orthorhombic Nb4Mo3Ru [Pmmm]
functional: DFT-r2SCAN
highest phonon energy ħω_max: 33 meV